| Compound | Symmetry | System | Method | Remark | Result |
|---|---|---|---|---|---|
| β-silicon nitride | P6₃/m | C–Ti defect pair (C(Si)–Ti(Si)) | r2SCAN | - | (1+/0) charge transition level above the VBM 0.31 eV; (0/1-) charge transition level above the VBM 2.86 eV; (1-/2-) charge transition level above the VBM 3.34 eV; (2-/3-) charge transition level above the VBM 4.55 eV |
| SrCa4P8 | C2/m | O on P's site, site 8j at 0.22 0.35 0.73 | HSE06 | - | (1+/1-) charge transition level above the VBM 1.28 eV; (1+/1-) charge transition level below the CBM 0.59 eV |
| 2H-AgCoO2 | P63/mmc | Ag vacancy | r²SCAN with HSE06 band edges | - | (0/1-) charge transition level above the VBM 1.32 eV; (0/1-) charge transition level below the CBM 1.44 eV |
| α-quartz silica | - | F–H defect pair (Fᵢ–Hᵢ) | r2SCAN | - | (1+/0) charge transition level above the VBM -0.37 eV; (0/2-) charge transition level above the VBM 5.58 eV |
| LiAsSe₂ | Cc | Se on the As site (Se(As)) | r²SCAN with HSE06 band edges | - | (1+/0) charge transition level above the VBM 0.54 eV; (1+/0) charge transition level below the CBM 0.74 eV; (0/1-) charge transition level above the VBM 0.61 eV; (0/1-) charge transition level below the CBM 0.67 eV |
| YSi₃N₅ | P2₁2₁2₁ | H interstitial defect (Hᵢ) | r²SCAN with HSE06 band edges | - | (1+/1-) charge transition level above the VBM 3.18 eV; (1+/1-) charge transition level below the CBM 1.97 eV |
| monoclinic gallium(III) oxide | - | S–Zr defect pair (S(O)–Zr(Ga)) | r2SCAN | - | (3+/1+) charge transition level above the VBM 0.40 eV |
| Cd₃TeS₂ | Fdd2 | H interstitial defect (Hᵢ) | HSE06 | further charges may be stable | (1+/1-) charge transition level above the VBM 1.63 eV; (1+/1-) charge transition level below the CBM 0.04 eV |
| RbGe3As3 | Pnma | S on As's site, site 4c at 0.12 0.25 0.42 | r²SCAN+rVV10 with HSE06 band edges | - | (1+/1-) charge transition level above the VBM 0.73 eV; (1+/1-) charge transition level below the CBM 0.49 eV |
| CdCN₂ (cadmium cyanamide) | R3̄m | Ag incorporated on the Cd sublattice (Ag(Cd)) | DD-RSH-CAM | further charges may be stable | (0/1-) charge transition level above the VBM 1.15 eV; (0/1-) charge transition level below the CBM 3.42 eV |
| α-aluminum oxide | R3̄c | Hf–N defect pair (Hf(Al)–N(O)) | PBE0 | Hf_Al–N_O(+4) may not be converged | (4+/2+) charge transition level above the VBM 0.83 eV |
| AlTaO₄ (aluminum tantalate) | C2/m | Ta on the Al site (Ta(Al)) | r²SCAN with HSE06 band edges | - | (2+/1+) charge transition level above the VBM 4.30 eV; (2+/1+) charge transition level below the CBM 1.44 eV; (1+/0) charge transition level above the VBM 4.66 eV; (1+/0) charge transition level below the CBM 1.08 eV; (0/1-) charge transition level above the VBM 5.12 eV; (0/1-) charge transition level below the CBM 0.62 eV |